zinc-blende SiGe (F-43m); PET-OMat-S (machine-learned potential); conventional cell volume 175.6 Å³; number of formula units Z 4
TlPSSe<sub>2</sub> (Immm, No. 71); r2SCAN+SOC; conventional cell volume (20 atoms) 553.2 Å³; volume per atom 27.66 Å³